Calculated properties

Formula	Symmetry	Method	Result
BaSr2Mg2Cu2P4	P-3m1	HSE	cell volume V (11 atoms) 248.5 Å³
monoclinic SnWO5	#5	GGA-PBEsol	cell volume V (Z = 4) 332.7 Å³; volume per atom 11.88 Å³
trigonal SrMgO2	#152	rigid-ion Morse (force field)	cell volume V (Z = 3) 189.1 Å³
CaIr2C2	Fddd	r²SCAN	cell volume V 559.4 Å³; number of atoms in the cell 40
KBTiO4	I-4	GGA-PBEsol	cell volume V 206.1 Å³; number of formula units Z 2
B2 ZnY	#221	optB88-vdW	cell volume V 45.55 Å³; number of atoms in the cell 2
B2 cobalt aluminide	#221	CHGNet 0.3.0 (machine-learned potential)	cell volume V (2 atoms) 23.25 Å³
trigonal LaPtNbO6	#149	r²SCAN	cell volume V (9 atoms) 125.3 Å³; volume per atom 13.92 Å³
monoclinic InNb3O9	#4	r²SCAN	cell volume V 315.6 Å³; number of formula units Z 2; volume per atom 12.14 Å³
tetragonal NdPd2O4	#88	r²SCAN	cell volume V (28 atoms) 351.1 Å³; volume per atom 12.54 Å³
hexagonal Y2GaAlO6	#187	SevenNet-l3i5 (machine-learned potential)	cell volume V 124.5 Å³; number of formula units Z 1
In3BN2P2	P-4m2	MACE-MPA-0 (machine-learned potential)	cell volume V 136.4 Å³; number of formula units Z 1
tetragonal Rb2TcCl2Br4	#139	SevenNet-l3i5 (machine-learned potential)	cell volume V (Z = 2) 613.4 Å³
tetragonal MnRu2Al3	#123	r²SCAN	cell volume V (Z = 1) 81.90 Å³
tetragonal Ti4VC4	#87	GGA-PBEsol	cell volume V (18 atoms) 192.7 Å³
orthorhombic Sn2GeSiO8	#65	MACE-MPA-0 (machine-learned potential)	cell volume V 255.5 Å³; number of formula units Z 2
Ag7In6	R-3m	GGA-PBEsol	cell volume V (hexagonal axes, 39 atoms) 780.3 Å³
tetragonal Ti8IrTaO20	#82	r²SCAN	cell volume V (Z = 2) 697.2 Å³; volume per atom 11.62 Å³
tetragonal TaAu	#129	r²SCAN	cell volume V (4 atoms) 70.39 Å³
MgZnSSe	P3m1	PET-OMat-S (machine-learned potential)	cell volume V 93.71 Å³; number of formula units Z 1
chalcopyrite-type zinc silicon phosphide	-	r²SCAN	cell volume V 302.2 Å³; number of atoms in the cell 16
In2S3	Imm2	HSE	cell volume V 273.1 Å³; number of formula units Z 2
orthorhombic CsGaH2	#63	r²SCAN	cell volume V (Z = 4) 360.2 Å³; volume per atom 22.51 Å³
BaMo2P2	I4/mmm	GGA-PBE	cell volume V 210.1 Å³; number of formula units Z 2; volume per atom 21.01 Å³